r²SCAN+U predicts that the uranium plutonium oxide UPuO5 [C2/c, monoclinic] has a conventional cell volume (Z = 4) of 449.7 Å³. PET-OMat-S+D3(BJ) (machine-learned potential) predicts that the indium gallium aluminum arsenide In2GaAlAs4 [I-4, tetragonal] has a cell volume (16 atoms) of 408.1 Å³.